Calculated properties

Formula  Symmetry  Theory  Result
Ti8C4O3N  R-3m, no. 166  r²SCAN  imaginary part of the dielectric constant due to interband transitions at 0.5 eV 60; imaginary part of the dielectric constant due to interband transitions at 0.75 eV 18; imaginary part of the dielectric constant due to interband transitions at 1 eV 6.9; imaginary part of the dielectric constant due to interband transitions at 1.25 eV 8.7; imaginary part of the dielectric constant due to interband transitions at 1.5 eV 9.9; imaginary part of the dielectric constant due to interband transitions at 2 eV 8.3
Ba2Mg15In2  R-3m  r²SCAN  imaginary part of the dielectric constant due to interband transitions at 0.5 eV 105; imaginary part of the dielectric constant due to interband transitions at 0.75 eV 60; imaginary part of the dielectric constant due to interband transitions at 1 eV 63; imaginary part of the dielectric constant due to interband transitions at 1.25 eV 56; imaginary part of the dielectric constant due to interband transitions at 1.5 eV 50; imaginary part of the dielectric constant due to interband transitions at 2 eV 20
Ti2NbMo3  Imma, no. 74  r²SCAN  imaginary part of the dielectric constant due to interband transitions at 0.5 eV 120; imaginary part of the dielectric constant due to interband transitions at 0.75 eV 49; imaginary part of the dielectric constant due to interband transitions at 1 eV 30; imaginary part of the dielectric constant due to interband transitions at 1.25 eV 28; imaginary part of the dielectric constant due to interband transitions at 1.5 eV 17; imaginary part of the dielectric constant due to interband transitions at 2 eV 18
Ba6PtAu5  Cmmm, no. 65  r²SCAN  imaginary part of the dielectric constant due to interband transitions at 3 eV 6.0; imaginary part of the dielectric constant due to interband transitions at 5 eV 6.5
Sc4Pd2AgGa  R-3m, no. 166  r²SCAN  imaginary part of the dielectric constant due to interband transitions at 3 eV 7.0; imaginary part of the dielectric constant due to interband transitions at 5 eV 12
BaB6  Pm-3m, no. 221  r²SCAN  imaginary part of the dielectric constant due to interband transitions at 3 eV 5.5; imaginary part of the dielectric constant due to interband transitions at 5 eV 7.4
MgRhAuZn  F-43m, no. 216  r²SCAN  imaginary part of the dielectric constant due to interband transitions at 0.5 eV 36; imaginary part of the dielectric constant due to interband transitions at 0.75 eV 17; imaginary part of the dielectric constant due to interband transitions at 1 eV 12; imaginary part of the dielectric constant due to interband transitions at 1.25 eV 12; imaginary part of the dielectric constant due to interband transitions at 1.5 eV 13; imaginary part of the dielectric constant due to interband transitions at 2 eV 11
YZr2Si2  P4/mbm, no. 127  r²SCAN  imaginary part of the dielectric constant due to interband transitions at 0.5 eV 54; imaginary part of the dielectric constant due to interband transitions at 0.75 eV 38; imaginary part of the dielectric constant due to interband transitions at 1 eV 31; imaginary part of the dielectric constant due to interband transitions at 1.25 eV 20; imaginary part of the dielectric constant due to interband transitions at 1.5 eV 17; imaginary part of the dielectric constant due to interband transitions at 2 eV 19
La2AuGa7  P-4m2, no. 115  r²SCAN  imaginary part of the dielectric constant due to interband transitions at 0.5 eV 82; imaginary part of the dielectric constant due to interband transitions at 0.75 eV 65; imaginary part of the dielectric constant due to interband transitions at 1 eV 50; imaginary part of the dielectric constant due to interband transitions at 1.25 eV 44; imaginary part of the dielectric constant due to interband transitions at 1.5 eV 36; imaginary part of the dielectric constant due to interband transitions at 2 eV 29
MgIr2In4  R-3m, no. 166  r²SCAN  imaginary part of the dielectric constant due to interband transitions at 3 eV 7.3; imaginary part of the dielectric constant due to interband transitions at 5 eV 4.8
Sc4GaPSe2  P2/m  r²SCAN  imaginary part of the dielectric constant due to interband transitions at 0.5 eV 31; imaginary part of the dielectric constant due to interband transitions at 0.75 eV 30; imaginary part of the dielectric constant due to interband transitions at 1 eV 20; imaginary part of the dielectric constant due to interband transitions at 1.25 eV 15; imaginary part of the dielectric constant due to interband transitions at 1.5 eV 13; imaginary part of the dielectric constant due to interband transitions at 2 eV 11
TaAl2  Cmcm  r²SCAN  imaginary part of the dielectric constant due to interband transitions at 3 eV 15; imaginary part of the dielectric constant due to interband transitions at 5 eV 13
Ta12W  R-3m, no. 166  r²SCAN  imaginary part of the dielectric constant due to interband transitions at 0.5 eV 72; imaginary part of the dielectric constant due to interband transitions at 0.75 eV 44; imaginary part of the dielectric constant due to interband transitions at 1 eV 42; imaginary part of the dielectric constant due to interband transitions at 1.25 eV 40; imaginary part of the dielectric constant due to interband transitions at 1.5 eV 42; imaginary part of the dielectric constant due to interband transitions at 2 eV 34
Rh2Pt3Cu  P4/mmm, no. 123  r²SCAN  imaginary part of the dielectric constant due to interband transitions at 3 eV 13; imaginary part of the dielectric constant due to interband transitions at 5 eV 4.6
Ba3Ga4Al2  C2/m, no. 12  r²SCAN  imaginary part of the dielectric constant due to interband transitions at 3 eV 14; imaginary part of the dielectric constant due to interband transitions at 5 eV 5.8
ScTaAl2  P4/mmm  r²SCAN  imaginary part of the dielectric constant due to interband transitions at 3 eV 15; imaginary part of the dielectric constant due to interband transitions at 5 eV 7.4
MgAg  Pnma, no. 62  r²SCAN  imaginary part of the dielectric constant due to interband transitions at 0.5 eV 59; imaginary part of the dielectric constant due to interband transitions at 0.75 eV 87; imaginary part of the dielectric constant due to interband transitions at 1 eV 42; imaginary part of the dielectric constant due to interband transitions at 1.25 eV 20; imaginary part of the dielectric constant due to interband transitions at 1.5 eV 12; imaginary part of the dielectric constant due to interband transitions at 2 eV 6.8
Mg2Rh2As  P4/mbm, no. 127  r²SCAN  imaginary part of the dielectric constant due to interband transitions at 0.5 eV 41; imaginary part of the dielectric constant due to interband transitions at 0.75 eV 29; imaginary part of the dielectric constant due to interband transitions at 1 eV 23; imaginary part of the dielectric constant due to interband transitions at 1.25 eV 13; imaginary part of the dielectric constant due to interband transitions at 1.5 eV 11; imaginary part of the dielectric constant due to interband transitions at 2 eV 18
Sc5AuAl4  P4/mmm, no. 123  r²SCAN  imaginary part of the dielectric constant due to interband transitions at 3 eV 12; imaginary part of the dielectric constant due to interband transitions at 5 eV 6.4
Hf6RhAl2  P-62m, no. 189  r²SCAN  imaginary part of the dielectric constant due to interband transitions at 3 eV 17; imaginary part of the dielectric constant due to interband transitions at 5 eV 10
Y6Sb3As2Se  C2/m, no. 12  r2SCAN+rVV10  imaginary part of the dielectric constant due to interband transitions at 0.5 eV 0.59; imaginary part of the dielectric constant due to interband transitions at 0.75 eV 0.28; imaginary part of the dielectric constant due to interband transitions at 1 eV 1.2; imaginary part of the dielectric constant due to interband transitions at 1.25 eV 5.3; imaginary part of the dielectric constant due to interband transitions at 1.5 eV 7.7; imaginary part of the dielectric constant due to interband transitions at 2 eV 9.9
Ac2Pd2Au  Cmmm, no. 65  r²SCAN  imaginary part of the dielectric constant due to interband transitions at 0.5 eV 55; imaginary part of the dielectric constant due to interband transitions at 0.75 eV 41; imaginary part of the dielectric constant due to interband transitions at 1 eV 25; imaginary part of the dielectric constant due to interband transitions at 1.25 eV 20; imaginary part of the dielectric constant due to interband transitions at 1.5 eV 18; imaginary part of the dielectric constant due to interband transitions at 2 eV 12
PdAgZn2  Fm-3m, no. 225  r²SCAN  imaginary part of the dielectric constant due to interband transitions at 3 eV 3.9; imaginary part of the dielectric constant due to interband transitions at 5 eV 5.1
AgPd5Se8  F-43m, no. 216  r²SCAN  imaginary part of the dielectric constant due to interband transitions at 3 eV 10; imaginary part of the dielectric constant due to interband transitions at 5 eV 3.9
YbAgSb  Pnma, no. 62  r²SCAN  imaginary part of the dielectric constant due to interband transitions at 0.5 eV 14; imaginary part of the dielectric constant due to interband transitions at 0.75 eV 16; imaginary part of the dielectric constant due to interband transitions at 1 eV 11; imaginary part of the dielectric constant due to interband transitions at 1.25 eV 7.8; imaginary part of the dielectric constant due to interband transitions at 1.5 eV 7.4; imaginary part of the dielectric constant due to interband transitions at 2 eV 10
Sr3TcN3  R-3, no. 148  r²SCAN  imaginary part of the dielectric constant due to interband transitions at 0.5 eV 26; imaginary part of the dielectric constant due to interband transitions at 0.75 eV 8.6; imaginary part of the dielectric constant due to interband transitions at 1 eV 5.5; imaginary part of the dielectric constant due to interband transitions at 1.25 eV 14; imaginary part of the dielectric constant due to interband transitions at 1.5 eV 5.6; imaginary part of the dielectric constant due to interband transitions at 2 eV 4.6
VRh8Ga2  C2/m, no. 12  r²SCAN  imaginary part of the dielectric constant due to interband transitions at 3 eV 19; imaginary part of the dielectric constant due to interband transitions at 5 eV 6.0
CaIrZnGa  C2/m, no. 12  r²SCAN  imaginary part of the dielectric constant due to interband transitions at 3 eV 11; imaginary part of the dielectric constant due to interband transitions at 5 eV 5.1
Pd5Au4Zn  P4/mmm, no. 123  r²SCAN  imaginary part of the dielectric constant due to interband transitions at 0.5 eV 52; imaginary part of the dielectric constant due to interband transitions at 0.75 eV 31; imaginary part of the dielectric constant due to interband transitions at 1 eV 23; imaginary part of the dielectric constant due to interband transitions at 1.25 eV 23; imaginary part of the dielectric constant due to interband transitions at 1.5 eV 20; imaginary part of the dielectric constant due to interband transitions at 2 eV 16
La2NiGa12  P4/nbm, no. 125  r²SCAN  imaginary part of the dielectric constant due to interband transitions at 0.5 eV 78; imaginary part of the dielectric constant due to interband transitions at 0.75 eV 54; imaginary part of the dielectric constant due to interband transitions at 1 eV 43; imaginary part of the dielectric constant due to interband transitions at 1.25 eV 39; imaginary part of the dielectric constant due to interband transitions at 1.5 eV 30; imaginary part of the dielectric constant due to interband transitions at 2 eV 27
MgFe2Rh4Al  P4/mmm  r²SCAN  imaginary part of the dielectric constant due to interband transitions at 3 eV 20; imaginary part of the dielectric constant due to interband transitions at 5 eV 5.7
ZrIrSn  F-43m  r²SCAN  imaginary part of the dielectric constant due to interband transitions at 0.5 eV 25; imaginary part of the dielectric constant due to interband transitions at 0.75 eV 7.9; imaginary part of the dielectric constant due to interband transitions at 1 eV 3.7; imaginary part of the dielectric constant due to interband transitions at 1.25 eV 2.8; imaginary part of the dielectric constant due to interband transitions at 1.5 eV 2.9; imaginary part of the dielectric constant due to interband transitions at 2 eV 2.6